DFT results

PbGe$_3$O$_8$ (space group No. 65) by PBEsol => cell volume V (24 atoms) 252.3 Å³
manganese iron telluride (MnFeTe$_2$) (space group No. 115) by rVV10 (remark: doubtful: the cells may be in different spin or electronic states, so their differences needn't come from the stated change) => cell volume (4 atoms) 90.24 Å³
KNa2VO4 (space group Ama2) by r²SCAN => unit cell volume 487.4 Å³, number of atoms in the cell 32, volume per atom 15.23 Å³
Zr-Rh-Cu compound ZrRh$_2$Cu (space group No. 139) by SevenNet-0 (machine-learned potential) => cell volume V 123.3 Å³, number of formula units Z 2
NdOF (space group No. 62) by r2SCAN+rVV10 => unit cell volume 164.8 Å³, number of atoms in the cell 12
barium yttrium indium selenide (Ba$_2$YInSe$_5$) (space group No. 36) by r²SCAN => volume of the conventional unit cell (Z = 4) 1095 Å³, volume per atom 30.42 Å³
scandium indium nitride (Sc$_2$InN$_3$) (space group No. 71) by PET-OMat-S (machine-learned potential) => volume of the conventional unit cell (Z = 2) 144.3 Å³
β-GaSe (space group No. 194) by LDA => unit cell volume (8 atoms) 188.9 Å³
sodium thallium magnesium sulfide (NaTlMg$_6$S$_8$) (space group No. 225) by r²SCAN => unit cell volume (Z = 4) 1188 Å³
ordered Si$_{0.5}$Ge$_{0.5}$ (space group No. 164) by PBE => unit cell volume 88.24 Å³, number of atoms in the cell 4, volume per atom 22.06 Å³
Sc14ZrAl (space group Amm2) by r²SCAN => volume of the conventional unit cell (32 atoms) 771.5 Å³
Pt$_2$EuLaGe$_4$ (space group Amm2) by r²SCAN => volume of the conventional unit cell (16 atoms) 336.5 Å³
Li-La-Mg compound LiLaMg$_2$ (space group No. 123) by PBEsol => volume of the conventional unit cell 99.08 Å³, number of formula units Z 1
NaErMg2 (space group Fm-3m) by r²SCAN => volume of the conventional unit cell (16 atoms) 431.4 Å³
cobalt nickel silicide (CoNiSi$_4$) (space group No. 166) by PET-OMat-S (machine-learned potential) => unit cell volume (hexagonal axes) 233.2 Å³, number of atoms in the cell 18, volume per atom 12.95 Å³
Mn-Co-Ni compound Mn$_4$Co$_3$Ni (space group No. 139) by PBEsol => unit cell volume 181.1 Å³, number of formula units Z 2